Calculated properties

Compound	Symmetry	Method	Result
Bi1 Ge5 Y8	I-4, #82	r2SCAN meta-GGA	electron occupation of the 4d subshell per yttrium atom 2.0; centroid of the occupied Y 4d PDOS (E_F = 0) -2.42 eV; electron occupation of the 4s subshell per germanium atom 1.4; centroid of the occupied Ge 4s PDOS (E_F = 0) -8.46 eV; electron occupation of the 4p subshell per germanium atom 3.3; centroid of the occupied Ge 4p PDOS (E_F = 0) -2.18 eV
Cs1 S2	I-42d, #122	r2SCAN+rVV10	electron occupation of the 5p subshell per cesium atom 6.0; mean energy of the filled cesium 5p states measured from the valence band edge -8.11 eV; electron occupation of the 3p subshell per sulfur atom 4.5; mean energy of the filled sulfur 3p states measured from the valence band edge -2.80 eV
Ca1 In2 Ni4 Y2	C2/m, #12	r2SCAN meta-GGA	electron occupation of the 4d subshell per yttrium atom 2.1; centroid of the occupied Y 4d PDOS (E_F = 0) -2.09 eV; electron occupation of the 3d subshell per nickel atom 8.9; centroid of the occupied Ni 3d PDOS (E_F = 0) -1.70 eV; electron occupation of the 5s subshell per indium atom 1.3; centroid of the occupied In 5s PDOS (E_F = 0) -6.27 eV
As1 Au1 O3	C2/m, #12	r2SCAN meta-GGA	electron occupation of the 2p subshell per oxygen atom 4.8; centroid of the occupied O 2p PDOS (E_F = 0) -5.46 eV
As3 Ca2 Hf1 Pt7	I-4m2, #119	r2SCAN meta-GGA	electron occupation of the 4p subshell per arsenic atom 3.9; centroid of the occupied As 4p PDOS (E_F = 0) -4.56 eV
B6 Ni21 Ti2	Fm-3m, #225	r2SCAN meta-GGA	electron occupation of the 3d subshell per titanium atom 2.8; centroid of the occupied Ti 3d PDOS (E_F = 0) -2.73 eV; electron occupation of the 3d subshell per nickel atom 8.8; centroid of the occupied Ni 3d PDOS (E_F = 0) -2.28 eV; electron occupation of the 2p subshell per boron atom 2.8; centroid of the occupied B 2p PDOS (E_F = 0) -4.91 eV
K2MgPuO6	Fm-3m	r2SCAN meta-GGA	electron occupation of the 3p subshell per potassium atom 6.0; mean energy of the filled potassium 3p states measured from the valence band edge -11.13 eV; electron occupation of the 6d subshell per plutonium atom 1.7; mean energy of the filled plutonium 6d states measured from the valence band edge -3.13 eV; electron occupation of the 5f subshell per plutonium atom 4.7; mean energy of the filled plutonium 5f states measured from the valence band edge -2.33 eV
Ag7 Te5	C2/m, #12	r2SCAN+rVV10	electron occupation of the 4d subshell per silver atom 9.9; centroid of the occupied Ag 4d PDOS (E_F = 0) -4.37 eV; electron occupation of the 5s subshell per tellurium atom 1.9; centroid of the occupied Te 5s PDOS (E_F = 0) -11.44 eV; electron occupation of the 5p subshell per tellurium atom 4.6; centroid of the occupied Te 5p PDOS (E_F = 0) -2.90 eV
Cu2 Ge2 Th1	I4/mmm, #139	r2SCAN meta-GGA	electron occupation of the 4s subshell per germanium atom 1.3; centroid of the occupied Ge 4s PDOS (E_F = 0) -9.61 eV; electron occupation of the 4p subshell per germanium atom 3.1; centroid of the occupied Ge 4p PDOS (E_F = 0) -3.83 eV
C10H11ClCuN4O	P-1, #2	r2SCAN+rVV10	electron occupation of the 2p subshell per nitrogen atom 3.4; mean energy of the filled nitrogen 2p states measured from the valence band edge -4.83 eV; electron occupation of the 1s subshell per hydrogen atom 0.7; mean energy of the filled hydrogen 1s states measured from the valence band edge -6.10 eV; electron occupation of the 3p subshell per chlorine atom 5.6; mean energy of the filled chlorine 3p states measured from the valence band edge -2.01 eV
Ga1 Pt4 Zn7	P-1, #2	r2SCAN meta-GGA	electron occupation of the 5d subshell per platinum atom 9.3; centroid of the occupied Pt 5d PDOS (E_F = 0) -3.52 eV; electron occupation of the 3d subshell per zinc atom 10; centroid of the occupied Zn 3d PDOS (E_F = 0) -7.53 eV; electron occupation of the 4s subshell per gallium atom 1.5; centroid of the occupied Ga 4s PDOS (E_F = 0) -7.17 eV
Ba2In4Sn3Ge	P-4m2	r2SCAN meta-GGA	electron occupation of the 4p subshell per germanium atom 3.0; centroid of the occupied Ge 4p PDOS (E_F = 0) -2.46 eV